First-principles data

r²SCAN+U+rVV10 predicts that FeTlBr3 (#62) has an effective mass of holes in the b direction of 0.85 m₀, an a-axis hole effective mass of 1.6 m₀ and an effective mass of holes in the c direction of 1.8 m₀.
HSE06 + SOC gives Si0.53125Ge0.46875/Ge on Ge(110) an electron barrier from the first layer into the second layer of 0.157 eV, a hole barrier from the first layer into the second layer of -0.330 eV, a theoretical E_g(first layer) of 0.889 eV and a theoretical E_g(second layer) of 0.716 eV.
DFT-r2SCAN gives AlGaCu2Ni2Ti2 (#115) a B_0 of 167 GPa.
DFT-r2SCAN gives AuNa2As (#63) an E_hull of 0.0 meV/atom, a cohesion energy of 2.70 eV/atom, a density ρ of 5.88 g cm⁻³ and a heat of formation with spin-orbit effects included of -0.589 eV/atom.
MACE-MPA-0 (machine-learned potential) gives RhScSe (#216) a lowest Γ-point phonon frequency excluding acoustic modes (imaginary reported as negative) of 124.5 cm^-1.
r²SCAN+rVV10 predicts that HfAu2S3 (#11) has a net magnetic moment μ of 0.00 Bohr magnetons per atom.
DFT-r2SCAN predicts that a (10-11) slab of corundum-type In2S3 (S-terminated, with In beneath) has a Δz of surface S (positive away from the slab center) of 0.14 angstrom.
DFT-PBEsol predicts that VRbOBr4 (#5) (remark: doubtful) has an effective mass of electrons of 2.51 m₀.
r²SCAN+rVV10 predicts that Sr6Se5 (#12) has a V/N of 32.9 A^3/atom.
r²SCAN+D3(BJ)-ATM predicts that chalcopyrite MgGeSb2 has a V/N of 31.0 A^3/atom.
DFT-HSE06 predicts that CaAuZn2Ga (I4mm) has a theoretical band gap of 0.00 eV.
r²SCAN+rVV10 gives InYTe2 (#166) a D(E_F) of 0.016 per eV per atom.
DFT-r2SCAN predicts that geikielite (TiMgO3) (#148) has a single-crystal elastic constant C11 of 345 GPa, a single-crystal elastic constant C12 of 145 GPa, a single-crystal elastic constant C13 of 91.5 GPa, a single-crystal elastic constant C33 of 283 GPa, a single-crystal elastic constant C44 of 85.7 GPa and a single-crystal elastic constant C14 of 15.5 GPa.
DFT-r2SCAN gives SnZrHf2S8 (#12) (remark: doubtful: the gap is so narrow that the bands may be inverted) a reciprocal of the direction-averaged inverse hole effective mass of 0.819 m₀.
r²SCAN shifted to the HSE06 gap gives AlYTeO6 (#163) a photon energy at which the direct absorption coefficient reaches 1 μm⁻¹ of 5.97 eV, a theoretical onset–gap separation (E_onset − E_gap) of 0.33 eV, a photon energy at which the direct absorption coefficient reaches 10 μm⁻¹ of 6.20 eV, a 589 nm absorption coefficient due to k-conserving transitions of 0.00 per μm and a photovoltaic efficiency limit of a 0.5 μm film from direct optical transitions of 0.0 %.
DFT-r2SCAN gives Ga4MgSr2Ge3 (#115) a resistivity × MFP, worst axis of 23.6 ×10⁻¹⁶ Ω m².